{"compound": "Ga3NO3", "space_group": "#176", "method": "SevenNet-0 (machine-learned potential)", "unit cell volume (14 atoms) [Å³]": 189.2, "volume per atom [Å³]": 13.52}
{"compound": "LiBO2", "space_group": "#92", "method": "r2SCAN", "unit cell volume (Z = 4) [Å³]": 115.8}
{"compound": "LiO3", "space_group": "#44", "method": "PET-OMat-S (machine-learned potential)", "remark": "doubtful: it relaxed to a cell whose proportions differ from the given one's by over 8%", "unit cell volume (8 atoms) [Å³]": 82.16}
{"compound": "MgBeGa2Te5", "space_group": "#1", "method": "r2SCAN", "unit cell volume (Z = 1) [Å³]": 272.2, "volume per atom [Å³]": 30.25}